Calculated properties

formula; symmetry; method; result
C₉H₁₅NO₇; P2₁, No. 4; r2SCAN+rVV10; "effective hole mass along a direction 2° from the a axis 3.6 m0; m*h,b 5.6 m0; m* of holes at 2° from the normal to (001) 13 m0"
Hf2ON2; C2/m; DFT-r2SCAN; "m* of holes at 27° from the normal to (001) 0.79 m0; m*h,b 1.0 m0; m*h (∥ [101̄]) 2.0 m0"
Na₃Y(BO₃)₂; P2₁/c, No. 14; DFT-r2SCAN; "effective hole mass along a direction 11° from the a axis 17 m0; m* of holes at 11° from the normal to (001) 19 m0"
Tl3IF2; P21/m; r2SCAN+rVV10; "m* of holes at 11° from the normal to (001) 0.55 m0; m*h,b 0.99 m0; effective hole mass along a direction 11° from the a axis 1.3 m0"